DFT results

According to mBEEF, Pd₄CuIn₅ (P3m1) (+2% equibiaxial strain in (0001), other strain components zero) has a density of states N(E) averaged over approximately E_F ± 0.2 eV of 0.427 states/eV per atom.

At the DFT (r2SCAN) level, fluorite-type niobium dihydride (111) (Fm-3m) shows a surface energy γ of 1.2 J m⁻².

According to DFT (r2SCAN), Ni₂Bi₃Te (C2/m) has a worst-axis ρ_0λ of 44.3 ×10⁻¹⁶ Ω m².

At the r²SCAN + spin-orbit coupling level, mobile electrons in Ca₂BN₂H (Pnma) shows a thermopower at 600 K for a doping level of 1e+18 cm⁻³ of -684 μV/K, a thermopower at 600 K for a doping level of 1e+19 cm⁻³ of -486 μV/K, a thermopower at 600 K for a doping level of 1e+20 cm⁻³ of -291 μV/K and a thermopower at 600 K for a doping level of 1e+21 cm⁻³ of -117 μV/K.

At the GW (G0W0@r²SCAN) level, PbZnTe₂ (R3m) (biaxial ε_∥ = -2%, (0001) plane) shows a computed direct band gap of 1.524 eV.

According to hybrid DFT (HSE06), YbAuIn (10-10) (P-62m) (20.2 Å thick layer) has a computed band gap of 0.0 eV.

At the DFT (r2SCAN) level, Ti₃GeN₂ (P6₃/mmc) shows a formation energy per atom of -1.5 eV atom⁻¹.

At the DFT (r2SCAN) level, Y₂Sc₂Rh (C2/c) shows an EFG V_zz (Rh) of 9.21 ×10²¹ V/m² and a quadrupole asymmetry parameter for rhodium of 0.47.

According to HSE06 + spin-orbit coupling, holes in ZnGa4As4S (R3m) has a thermopower at 300 K for a doping level of 1e+18 cm⁻³ of 370 μV/K, a thermopower at 300 K for a doping level of 1e+19 cm⁻³ of 181 μV/K and a thermopower at 300 K for a doping level of 1e+20 cm⁻³ of 62 μV/K.

At the r²SCAN+SOC level, the (110) surface plane of lutetium polonide (LuPo) (Fm-3m) (10.9 Å thick layer) shows a density of states N(E) averaged over approximately E_F ± 0.2 eV of 0.881 states/eV per atom.

At the r²SCAN + spin-orbit coupling level, Cs₂Na₂CeSe₄ (C2/m) shows a spin-orbit-induced spin splitting in the valence band of 0.00 meV, a valence-band spin-splitting strength α_v of 0.00 eV Å, a conduction-band spin splitting of 0.00 meV and a conduction-band spin-splitting coefficient α of 0.00 eV Å.

According to DFT-PBEsol, SnGe₂Si₃N₈ (R-3m) has a lowest zone-center optical phonon frequency (negative if imaginary) of 172.2 cm^-1, a mean electronic dielectric constant ε_∞ of 6.263, an orientation-averaged phonon thermal conductivity at 300 K of 38.09 W m⁻¹ K⁻¹, a phonon thermal conductivity κ_ph in the plane normal to c at 300 K of 36.48 W m⁻¹ K⁻¹, a κ_L along the c axis at 300 K of 41.29 W m⁻¹ K⁻¹ and a mean κ_lat of the monoisotopic crystal at T = 300 K of 40.34 W m⁻¹ K⁻¹.